DFT results

When the (111) surface plane of Zr₂NbGe₂ (space group No. 127) is calculated with DFT (r2SCAN), the specific surface energy is 2.04 J m-2.
We ran DFT (r2SCAN) on the (332) surface plane of Mg₁₃Cd₄In₂Te₁₈ (space group No. 25) and found that its specific surface energy is 0.32 J m-2.
We ran DFT (r2SCAN) on the (10-11) surface of YTi3Mo2Fe12 (space group P-62m) and found that its specific surface energy is 2.28 J m-2.
When the (021) surface plane of C49 HfSi₂ (space group No. 63) is calculated with DFT (r2SCAN), the specific surface energy is 1.40 J m-2.
We ran DFT (r2SCAN) on the (0001) surface of Sr4Ru2WO12 (space group R-3) and found that its specific surface energy is 0.66 J m-2.
When the (110) surface plane of B2 RuGa (space group No. 221) is calculated with DFT (r2SCAN), the specific surface energy is 1.89 J m-2.
When the (001) surface plane of Mg₄CuGa (space group No. 15) (9.5-Å-thick slab) is calculated with r2SCAN+SOC (remark: doubtful: it includes the strain energy of another functional's geometry), the specific surface energy is 0.91 J m-2.
We ran r2SCAN+rVV10 on the (120) surface plane of Be₂PoTe (space group No. 33) and found that its specific surface energy is 0.48 J m-2.
We ran DFT (r2SCAN) on the (100) surface of HgAuSeF (space group P21/m) (remark: perhaps lowered by a distortion) and found that its specific surface energy is 0.19 J m-2.
We ran DFT (r2SCAN) on the (010) surface plane of ordered Sr₀.₅Ca₀.₅GeO₃ (space group No. 31) and found that its specific surface energy is 1.28 J m-2.
We ran DFT (r2SCAN) on the (101) surface of MnAu2 (space group I4/mmm) (ending in Au over Mn) and found that its specific surface energy is 1.45 J m-2.
When the (001) surface plane of P₂O₃ (space group No. 4) is calculated with r2SCAN+rVV10, the specific surface energy is 0.07 J m-2.
When the (001) surface plane of LaZnGa₃ (space group No. 11) (11.4-Å-thick slab) is calculated with DFT (r2SCAN), the specific surface energy is 0.85 J m-2.
We ran DFT (r2SCAN) on the (310) surface plane of NiMn₂Te₄ (space group No. 227) and found that its specific surface energy is 0.40 J m-2.
When the (10-13) surface of Mg2WMoN4 (space group P-6m2) is calculated with DFT (r2SCAN) (remark: may be polar), the specific surface energy is 2.85 J m-2.
When the (100) surface plane of Mn₅Fe₂ (space group No. 15) (10.7-Å-thick slab) is calculated with MEAM (force field), the specific surface energy is 1.70 J m-2.
We ran GAM on the (001) surface plane of ordered Ga₀.₅Al₀.₅P (space group No. 11) (19.3-Å-thick slab) (remark: doubtful: it includes the strain energy of another functional's geometry) and found that its specific surface energy is 0.38 J m-2.
When the (101) surface of Sc3RuSi3 (space group Pnma) is calculated with DFT (r2SCAN), the specific surface energy is 1.63 J m-2.
When the (11-22) surface plane of Dy₃CuSnSe₇ (space group No. 173) is calculated with r2SCAN+rVV10 (remark: may be polar), the specific surface energy is 0.77 J m-2.
When the (110) surface plane of Ti₃Ir₂Pt (space group No. 123) (8.1-Å-thick slab) is calculated with SevenNet-l3i5 (machine-learned potential), the specific surface energy is 1.49 J m-2.
When the (101) surface plane of BaY₂Te₄ (space group No. 62) is calculated with r2SCAN+rVV10, the specific surface energy is 0.70 J m-2.
When the (21-31) surface of BaAg3AuCd (space group P-6m2) is calculated with DFT (r2SCAN), the specific surface energy is 0.71 J m-2.
When the (011) surface plane of alpha-CsSb (space group No. 19) is calculated with DFT (r2SCAN), the specific surface energy is 0.14 J m-2.
We ran DFT (r2SCAN) on the (0001) surface plane of Re₂C (space group No. 194) and found that its specific surface energy is 3.69 J m-2.